CuGaSiTe4 (space group I-4), on the lattice of CuInSiTe4
functional: HSE
mean NN distance: 2.577 Å
avg. NN distance at the Ga site (4 neighbors): 2.678 Å

MnFe3Co3Ni (space group Pmm2), on the lattice of MnFe3Pt3Ni
functional: GGA-PBEsol
mean NN distance: 2.584 Å
avg. NN distance at the Co site (12 neighbors): 2.631 Å

RbGeF$_2$Cl (010) (space group P2$_1$/m, no. 11), 18.0 Å film
functional: HSE
mean NN distance: 2.142 Å
film thickness t from the outermost nuclear positions: 18.20 Å
minimum nearest-neighbour distance: 1.807 Å

K$_2$Tl$_3$InBr$_6$ (space group C2, no. 5), +1.5% biaxial strain in the (001) plane, other dimensions held
functional: r²SCAN
mean NN distance: 3.336 Å
minimum first-shell coordination distance d$_{min}$ of Br: 3.323 Å
first-shell Br bond distance (max.): 3.408 Å

Cr$_2$NbMoN$_4$ (11$\bar{2}$0) (space group P3m1, no. 156), 5.6 Å film
functional: GGA-PBEsol
remark: doubtful
mean NN distance: 1.965 Å
film thickness t from the outermost nuclear positions: 4.157 Å
minimum nearest-neighbour distance: 1.878 Å

Ta2Rh3 (space group Fdd2), (010) surface, 6.6 Å film
functional: r²SCAN
mean NN distance: 2.489 Å
film thickness t from the outermost nuclear positions: 5.574 Å
minimum nearest-neighbour distance: 2.442 Å

SrPbSe2 (space group P4/mmm), (110) surface, 18.4 Å film
functional: HSE
mean NN distance: 3.002 Å
film thickness t from the outermost nuclear positions: 15.62 Å
minimum nearest-neighbour distance: 2.877 Å

antiperovskite Sr3PbO (space group Pm-3m), +2% biaxial strain in the (110) plane, other dimensions held
functional: r²SCAN
mean NN distance: 2.824 Å
minimum first-shell coordination distance d$_{min}$ of Pb: 3.654 Å
first-shell Pb bond distance (max.): 3.727 Å

CaGa$_2$SiN$_4$ (100) (space group I$\bar{4}$2m, no. 121), 9.8 Å film
functional: HSE
mean NN distance: 1.864 Å
film thickness t from the outermost nuclear positions: 9.151 Å
minimum nearest-neighbour distance: 1.716 Å

CdHg3S4 (space group R3m), +2.4% uniaxial strain along [11-20], other dimensions held
functional: r²SCAN
mean NN distance: 2.583 Å
minimum first-shell coordination distance d$_{min}$ of S: 2.570 Å
first-shell S bond distance (max.): 2.595 Å

H$_6$SeSBr$_2$ (space group R3m, no. 160), +1% biaxial strain in the (0001) plane, other dimensions held
functional: HSE06+D3
mean NN distance: 1.610 Å
minimum first-shell coordination distance d$_{min}$ of Br: 2.232 Å
first-shell Br bond distance (max.): 2.277 Å

A15 Nb$_3$Sb, +2.4% biaxial strain in the (110) plane, other dimensions held
functional: r²SCAN
mean NN distance: 2.752 Å
minimum first-shell coordination distance d$_{min}$ of Nb: 2.664 Å
first-shell Nb bond distance (max.): 3.317 Å

Na$_2$PdC$_2$ (space group P$\bar{3}$m1, no. 164), -3.6% uniaxial strain along [0001], other dimensions held
functional: HSE
mean NN distance: 1.930 Å
minimum first-shell coordination distance d$_{min}$ of Pd: 1.912 Å
first-shell Pd bond distance (max.): 1.912 Å

BaCdSn$_2$Se$_4$ (space group C2/m, no. 12), on the lattice of PbCdSn2Se4
functional: r²SCAN
mean NN distance: 2.842 Å
avg. NN distance at the Ba site (6 neighbors): 3.164 Å

InSbGeTe4 (space group R3m), +2% biaxial strain in the (0001) plane, other dimensions held
functional: r2SCAN+rVV10
mean NN distance: 2.971 Å
minimum first-shell coordination distance d$_{min}$ of Sb: 3.005 Å
first-shell Sb bond distance (max.): 3.221 Å

SrCaPBr (space group R3m, no. 160), on the lattice of SrCaAsBr
functional: r²SCAN
mean NN distance: 3.035 Å
avg. NN distance at the P site (6 neighbors): 2.957 Å

Ba$_2$YSbO$_6$ (space group R$\bar{3}$, no. 148), on the lattice of Ba2BiSbO6
functional: GGA-PBEsol
mean NN distance: 2.234 Å
avg. NN distance at the Y site (6 neighbors): 2.250 Å

CN, slab cut parallel to the (010) plane, about 11 Å thick, with Ge for the outermost C
functional: GGA-PBEsol
mean NN distance: 1.490 Å
distance between the outermost atomic planes: 10.47 Å
distance from a substituent to the closest unsubstituted atom of the slab: 1.941 Å

CuGa$_2$AsSe$_2$ (010) (space group Cmc2$_1$, no. 36), 6.8 Å film
functional: HSE
mean NN distance: 2.381 Å
film thickness t from the outermost nuclear positions: 5.425 Å
minimum nearest-neighbour distance: 2.348 Å

Hf2Ta3VC6 (space group C2/m), (100) surface, 14.1 Å film
functional: r²SCAN
mean NN distance: 2.154 Å
film thickness t from the outermost nuclear positions: 12.57 Å
minimum nearest-neighbour distance: 2.006 Å

Mg$_2$GeTe$_4$ (space group I$\bar{4}$2m, no. 121), on the lattice of Mg2SiTe4
functional: HSE
mean NN distance: 2.642 Å
avg. NN distance at the Ge site (4 neighbors): 2.582 Å

Y2ScIn3Se6 (space group C2/m), (010) surface, 6.0 Å film
functional: HSE
mean NN distance: 2.865 Å
film thickness t from the outermost nuclear positions: 4.324 Å
minimum nearest-neighbour distance: 2.712 Å

Y$_2$S$_3$ (yttrium sulfide) (space group C2/m, no. 12), on the lattice of Sc2S3
functional: HSE
mean NN distance: 2.604 Å
avg. NN distance at the Y site (6 neighbors): 2.626 Å

ScNbGe, slab cut parallel to the (001) plane, about 7 Å thick (on the ordered crystal's own axes), with As for the outermost Sc
functional: GGA-PBEsol
mean NN distance: 2.747 Å
distance between the outermost atomic planes: 4.494 Å
distance from a substituent to the closest unsubstituted atom of the slab: 2.751 Å